[r2SCAN] ordered Al0.25In0.75 in I4/mmm, No. 139: volume of the unit cell (8 atoms) = 192.2 Å³
[PBEsol] SnGe2SiO8 in Immm, No. 71: volume of the conventional unit cell = 464.6 Å³, number of formula units Z = 4, volume per atom = 9.678 Å³
[PBEsol] ordered Ge0.5Si0.5O2 in P6_3mc, No. 186 (remark: doubtful): volume of the conventional unit cell = 226.8 Å³, number of atoms in the cell = 12
[PBEsol] Fe3Co4Ni in Amm2, No. 38: cell volume V (Z = 2) = 171.2 Å³, volume per atom = 10.70 Å³
[r2SCAN] CoIrGa2 in P4/mmm: unit cell volume = 52.28 Å³, number of atoms in the cell = 4, volume per atom = 13.07 Å³
[r2SCAN+SOC] MoIr in P4/mmm, No. 123: unit cell volume = 29.51 Å³, number of formula units Z = 1
[r2SCAN] YHfPt6 in P4/mmm, No. 123: unit cell volume = 132.9 Å³, number of formula units Z = 1, volume per atom = 16.62 Å³
[r2SCAN] Sn2SbTe2 in Immm: cell volume (Z = 4) = 636.6 Å³
[r2SCAN] CsMgH3 in Pmmn: unit-cell volume (30 atoms) = 519.3 Å³, volume per atom = 17.31 Å³
[PBE+U] CrVO2F4 in P3_1, No. 144: conventional cell volume (24 atoms) = 301.9 Å³, volume per atom = 12.58 Å³
[r2SCAN] Sc2InIO8 in Cmmm: unit cell volume (24 atoms) = 290.9 Å³
[r2SCAN+rVV10] CuInZrS3 in Cmcm: unit cell volume (Z = 4) = 493.2 Å³
[r2SCAN] cubic GaV4Se8: unit cell volume (Z = 4) = 1062 Å³
[PBEsol+U] BaAg2O2 in I4_1/amd, No. 141: cell volume (20 atoms) = 359.2 Å³
[r2SCAN+rVV10] Rb3Ce2HgS6 in C2/m, No. 12: volume of the conventional unit cell = 682.6 Å³, number of formula units Z = 2
[r2SCAN] CuAl2-type Zr2Ni: unit cell volume = 219.7 Å³, number of formula units Z = 4, volume per atom = 18.31 Å³
[r2SCAN+U] vanadyl phosphate (VO(PO4)) in P4/nmm, No. 129: unit cell volume = 164.9 Å³, number of atoms in the cell = 14, volume per atom = 11.78 Å³
[r2SCAN] Mg2ZnO3 in Immm, No. 71: conventional cell volume (Z = 2) = 112.9 Å³
[r2SCAN] lithium tetrahydroberyllate (Li2BeH4) in P2_1/c, No. 14: conventional cell volume (Z = 8) = 469.8 Å³
[PBEsol] Be8Se7O in P3m1, No. 156: volume of the conventional unit cell = 246.7 Å³, number of formula units Z = 1
[LAK] ordered Sn0.2Si0.3Ge0.5 in Imm2, No. 44: volume of the unit cell (20 atoms) = 503.2 Å³, volume per atom = 25.16 Å³
[r2SCAN] Sn2SiGe3 in P3m1, No. 156: cell volume V (Z = 1) = 157.5 Å³
[PET-MAD-S 1.6 (machine-learned potential)] ScAuSi in P-6m2: conventional cell volume = 106.3 Å³, number of formula units Z = 2, volume per atom = 17.72 Å³
[MACE-MPA-0 (machine-learned potential)] CsScCdCl6 in P312, No. 149: volume of the unit cell = 316.0 Å³, number of formula units Z = 1